| Formula | Space group | System | Method | Remark | Result |
|---|---|---|---|---|---|
| MnRuNiAl | F-43m | +1.5% uniaxial strain along [001] | PBEsol | - | density of states within about 0.2 eV of the Fermi level 0.676 states/eV per atom; mean Fermi velocity 1.580 10⁵ m/s; spin polarisation near the Fermi level 69.93 %; largest spin moment on one atom 3.112 μB; energy relative to the unstrained cell 1.421 meV/atom; uniaxial stress, positive in tension 2.339 GPa |
| Ag6Al | R-3 | (0001) surface, 4.7 Å film | MVS | doubtful | density of states within about 0.2 eV of the Fermi level 0.293 states/eV per atom |
| intermetallic Ba$_{2}$Pt | - | (11$\bar{2}$0) thin film, about 9 Å thick, with Cu for the outermost Pt | PBEsol | doubtful | density of states within about 0.2 eV of the Fermi level 0.933 states/eV per atom |
| barium strontium iron oxide BaSr$_{2}$Fe$_{2}$O$_{6}$ | I4/mmm, no. 139 | (101) surface plane, 7.6 Å film | LDA | not the ground state | density of states within about 0.2 eV of the Fermi level 0.326 states/eV per atom; spin polarisation near the Fermi level -69.56 %; largest spin moment on one atom 3.688 μB |
| W3VCrN5 | R3m | at 3 GPa | PBEsol | not the ground state | density of states within about 0.2 eV of the Fermi level 0.616 states/eV per atom; spin polarisation near the Fermi level 13.74 %; largest spin moment on one atom 2.353 μB |
| Si$_{2}$CGe | Pmn2$_{1}$, no. 31 | +2.4% uniaxial strain along [010], other dimensions held | GFN1-xTB (tight binding) | - | density of states within about 0.2 eV of the Fermi level 0.091 states/eV per atom; energy relative to the unstrained cell 6.898 meV/atom; uniaxial stress, positive in tension 5.431 GPa |
| lanthanum scandium tin nitride La$_{2}$ScSnN | P4/mmm, no. 123 | on the lattice of La2YSnN | r²SCAN | - | density of states within about 0.2 eV of the Fermi level 0.942 states/eV per atom; Drude plasma energy (mean over directions) 3.627 eV; Drude plasma energy (in the basal plane) 3.562 eV; Drude plasma energy (along c) 3.755 eV; resistivity times mean free path, ρλ (mean over directions) 14.50 10⁻¹⁶ Ω m²; resistivity times mean free path, ρλ (in the basal plane) 15.31 10⁻¹⁶ Ω m² |
| intermetallic V$_{2}$Fe$_{2}$Co$_{3}$ | R3m, no. 160 | - | PBEsol | - | density of states within about 0.2 eV of the Fermi level 1.262 states/eV per atom; spin polarisation near the Fermi level -25.44 %; largest spin moment on one atom 2.385 μB |
| intermetallic TiAu$_{4}$ | I4/m, no. 87 | -1.5% uniaxial strain along [100] | LDA | - | density of states within about 0.2 eV of the Fermi level 0.717 states/eV per atom |
| intermetallic HfFe$_{2}$In | P4/mmm, no. 123 | - | HSE06 | - | density of states within about 0.2 eV of the Fermi level 0.382 states/eV per atom; spin polarisation near the Fermi level 12.45 %; largest spin moment on one atom 2.414 μB |
| RuIr5 | Cmmm | +3% biaxial strain in the (001) plane | LDA | - | density of states within about 0.2 eV of the Fermi level 0.949 states/eV per atom |
| Ti | P6/mmm | -1.2% uniaxial strain along [1-100] | HSE06 | doubtful: the average over energy may be far from the value at the Fermi level itself, and can even change the other way | density of states within about 0.2 eV of the Fermi level 0.434 states/eV per atom |
| intermetallic RuCuAl$_{3}$ | I4mm, no. 107 | (110) surface plane, 6.6 Å film | PBEsol | doubtful | density of states within about 0.2 eV of the Fermi level 0.396 states/eV per atom |
| Sc$_{3}$AsS | P2$_{1}$/m, no. 11 | - | r²SCAN | - | density of states within about 0.2 eV of the Fermi level 0.544 states/eV per atom |
| intermetallic Zr$_{2}$Au$_{3}$Ag | P4mm, no. 99 | - | PBEsol | - | density of states within about 0.2 eV of the Fermi level 0.535 states/eV per atom; shear modulus (Hill average) 33.60 GPa; Young's modulus (Hill average) 94.09 GPa; elastic constant C11 168.0 GPa; elastic constant C12 165.6 GPa; elastic constant C13 120.7 GPa |
| intermetallic Ti$_{5}$Ru$_{4}$Ga | P4/mmm, no. 123 | (110) surface plane, 8.7 Å film | r2SCAN+SOC | - | density of states within about 0.2 eV of the Fermi level 0.691 states/eV per atom |